Simulation summary

rhombohedral K2BaBe2F8 (space group R-3m, rhombohedral) by DFT-r2SCAN -> mean Bader basin volume V_Bader of K 17.6 Å³, mean Bader basin volume V_Bader of Ba 23.3 Å³, mean Bader basin volume V_Bader of Be 1.3 Å³, mean Bader basin volume V_Bader of F 14.8 Å³
monoclinic Ca3NpHf2N6 (space group C2/m, monoclinic) by DFT-r2SCAN -> mean Bader basin volume V_Bader of Ca 11.9 Å³, mean Bader basin volume V_Bader of Np 16.4 Å³, mean Bader basin volume V_Bader of Hf 11.0 Å³, mean Bader basin volume V_Bader of N 15.1 Å³
orthorhombic Ni5Pd (space group Pmmn, orthorhombic) by DFT-r2SCAN -> mean Bader basin volume V_Bader of Ni 10.7 Å³, mean Bader basin volume V_Bader of Pd 14.6 Å³
hexagonal LuNi2Al3 (space group P6/mmm, hexagonal) by DFT-r2SCAN -> mean Bader basin volume V_Bader of Lu 14.9 Å³, mean Bader basin volume V_Bader of Ni 23.4 Å³, mean Bader basin volume V_Bader of Al 9.9 Å³